Crystal; Space group; Theory; Remark; Result
Ga2Ti49O25; P3m1; DFT (r2SCAN); -; unit cell volume (Z = 1) 931.0 Å³
Sc2CuAg3Al6; P-6m2; DFT (PBEsol); -; "unit cell volume 205.2 Å³; number of formula units Z 1"
PdNiSi2; P4mm; DFT (r2SCAN); -; unit cell volume (4 atoms) 51.35 Å³
CsCoBr₃; #194; DFT (PBE); -; "unit cell volume (10 atoms) 328.1 Å³; volume per atom 32.81 Å³"
Ti2FeIn; P4/mmm; SevenNet-0 (machine-learned potential); -; unit cell volume (Z = 1) 65.77 Å³
Ti₂TaW₂N₅; #156; DFT (PBEsol); -; "unit cell volume 99.67 Å³; number of atoms in the cell 10"
CrOBr; #59; r²SCAN+U+rVV10; -; "unit cell volume 104.4 Å³; number of formula units Z 2"
AgAuCl₄; #15; PET-MAD-S 1.6+D3(BJ) (machine-learned potential); -; "unit cell volume 579.5 Å³; number of atoms in the cell 24"
hcp Ca; #194; DFT (r2SCAN); -; "unit cell volume 87.09 Å³; number of atoms in the cell 2"
La₃Cd₂Sn₄; #12; HSEsol+SOC; -; unit cell volume (18 atoms) 501.1 Å³
Nb4W2Si3Ge; Imma; DFT (PBEsol); -; "unit cell volume 610.7 Å³; number of formula units Z 4"
Cr2HfZr2S8; C2/m; DFT (r2SCAN); doubtful; unit cell volume (Z = 2) 547.3 Å³